Simulation summary

1. GeAs [C2/m]: r²SCAN mass per unit volume 4.73 g/cc, energy relative to competing phases -11 meV/atom, E_coh per atom 3.43 eV per atom [measured: density = 5.37 g/cm³ (SiAs type, directly measured density)]
2. Mo72Ti16Nb12 amorphous alloy: r²SCAN (remark: a learned potential made the glass; some cells are partly ordered) dens. 8.85 g/cc
3. Li5Fe7O12 [C2]: r2SCAN+U mass per unit volume 4.70 g/cc, energy relative to competing phases 22 meV/atom
4. ScGa [Pm-3m]: r2SCAN+rVV10 mass per unit volume 5.17 g/cc, energy relative to competing phases 44 meV/atom, E_coh per atom 4.27 eV per atom, D(EF) 0.39 per eV per atom
5. Tl2Mo4O13 [P31c]: r2SCAN+U mass per unit volume 5.00 g/cc
6. Mg2CdSc6Ga3 [Cmmm]: r²SCAN mass per unit volume 4.329 g/cc, mean nearest-neighbour distance 2.943 Å, unit-cell parameter a 4.854 Å, b 14.56 Å, lattice parameter c 6.945 Å, avg. NN distance at the Ga site (8 neighbors) 2.914 Å
7. MgZn3O4 [I-42m]: r2SCAN+rVV10 mass per unit volume 5.03 g/cc, energy relative to competing phases 42 meV/atom, E_coh per atom 4.23 eV per atom
8. orthorhombic ZnGeN2: r2SCAN+rVV10 mass per unit volume 6.12 g/cc, energy relative to competing phases -235 meV/atom, E_coh per atom 4.23 eV per atom
9. amorphous 56.8ZrO2–24.9TiO2–9.5Ga2O3–8.9Al2O3 (mol%): r2SCAN+rVV10 (remark: a learned potential made the glass) dens. 4.83 g/cc
10. amorphous Al63Hf30Nb7 oxide: r2SCAN+rVV10 (remark: a learned potential made the glass) mass density ρm 5.635 g/cc, Young's modulus (Y) 154.601 GPa, average number of nearest neighbors per cation 5.345, average bond length d_avg 1.940 Å, energy of formation ΔEf -3.346 eV per atom
11. MgCr2O5 [Cmcm]: r²SCAN mass per unit volume 3.489 g/cc, mean nearest-neighbour distance 1.788 Å, unit-cell parameter a 3.600 Å, b 9.927 Å, lattice parameter c 11.10 Å, average distance from the Cr site to its first coordination shell 1.642 Å
12. KErZnO3 [Cmcm]: r²SCAN mass per unit volume 5.57 g/cc, energy relative to competing phases 107 meV/atom
13. TaMnSi2 [Cmcm]: r²SCAN mass per unit volume 8.50 g/cc, energy relative to competing phases 274 meV/atom, E_coh per atom 5.33 eV per atom, D(EF) 0.40 per eV per atom
14. Sm2CoMnO6 [P21/c]: r2SCAN+U mass per unit volume 7.46 g/cc, energy relative to competing phases -54 meV/atom
15. LiAu3Ga [P21/m], treated as non-magnetic: r²SCAN mass per unit volume 13.10 g/cc, E_coh per atom 3.26 eV per atom, D(EF) 0.278 per eV per atom
16. TaMo7F48 [I4/m]: r²SCAN mass per unit volume 3.23 g/cc, energy relative to competing phases 35 meV/atom, E_coh per atom 4.29 eV per atom